{"compound": "MgZnSe₂", "space_group": "I4̄2d, #122", "system": "Zn-site Al", "method": "r²SCAN+rVV10 with HSE06 band edges", "transition level above valence band (+1/0) [eV]": 3.02, "transition level below conduction band (+1/0) [eV]": 0.04}
{"compound": "Sr₂InTaO₆", "space_group": "P2₁/c, #14", "system": "In on the Sr site", "method": "DD-RSH-CAM", "transition level above valence band (+1/-1) [eV]": 4.25, "transition level below conduction band (+1/-1) [eV]": 2.99}
{"compound": "cristobalite-type BPO4", "space_group": "I-4", "system": "F on O's site", "method": "r²SCAN with HSE06 band edges", "transition level above valence band (+1/-1) [eV]": 5.46, "transition level below conduction band (+1/-1) [eV]": 4.06}
{"compound": "InGa₃N₄", "space_group": "P3m1, #156", "system": "N-site O, Wyckoff site 1b, x = 1/3, y = 2/3, z = 0.92", "method": "HSE", "transition level above valence band (+1/0) [eV]": 1.84, "transition level below conduction band (+1/0) [eV]": 0.02}